Calculated properties

r2SCAN+U gives Y₂AlCrO₆ (P2₁/c) a stiffness matrix element C46 of -6.8 GPa.
r2SCAN+rVV10 predicts that LaAlTe₂ (Pm) has a stiffness matrix element C44 of 36.2 GPa, a stiffness matrix element C55 of 35.6 GPa, a stiffness matrix element C66 of 50.3 GPa, a stiffness matrix element C15 of -3.4 GPa, a stiffness matrix element C25 of -2.0 GPa and a stiffness matrix element C35 of -5.7 GPa.